Calculated properties

HgGeTeO6 (space group P312), temperature: 300 by Boltzmann equation in the hybrid HSE06 -> average lattice thermal conductivity at 300 K (HSE06) 5.66 W m⁻¹ K⁻¹, lowest directional lattice thermal conductivity at 300 K from the Boltzmann transport equation with HSE06 2.73 W m⁻¹ K⁻¹, lattice thermal conductivity anisotropy ratio κ_max/κ_min at 300 K (BTE, HSE06) 2.61, avg. phonon linewidth/frequency (300 K, BTE, HSE06) 1.32 %, proportion of lattice thermal conductivity due to interband phonon tunnelling at 300 K (Boltzmann transport, HSE06) 3.76 %